Computed values

formula; symmetry; method; result
CsGaUBr6; P-31c; r²SCAN+U; "d_NN(U–Br) 2.80 angstrom; d_NN(Ga–Br) 3.09 angstrom; d_NN(Cs–Br) 3.65 angstrom"
Mg2PdPt; I4/mmm; r²SCAN; "d_NN(Mg–Pd) 2.73 angstrom; d_NN(Mg–Pt) 2.73 angstrom"